Q: What does r²SCAN+rVV10 give for Cd2ZnTe3 (space group Cc)?
A: The G is 16.7 GPa, the Young's modulus of elasticity is 44.6 GPa, the Poisson's ratio σ is 0.34, the density ρ is 5.77 g cm⁻³, the K is 45.6 GPa and the universal anisotropy index A^U is 0.88.